* pyrite-type CdO2: r²SCAN electron–LO-phonon coupling constant α_e 4.79, polaron binding energy E_pol (electron) 223 meV, Frohlich coupling strength for holes 3.05, polaronic binding energy of a hole 138 meV, average ħω_LO 43 meV
* calcium rhodium oxide CaRh2O4 (space group Pnma): r²SCAN electron–LO-phonon coupling constant α_e 0.833, polaron binding energy E_pol (electron) 46 meV, conduction-band polaron mass 1.2 m₀, Frohlich coupling strength for holes 2.41, average ħω_LO 54 meV